First-principles data

Compound  Space group  Functional  Result
PtCu2Al4  Cmmm  DFT-PBEsol  volume of the unit cell 202.8 Å³; number of formula units Z 2; volume per atom 14.49 Å³
Sr4SeTe2S  Cmmm  r²SCAN+rVV10  volume of the unit cell 530.0 Å³; number of formula units Z 2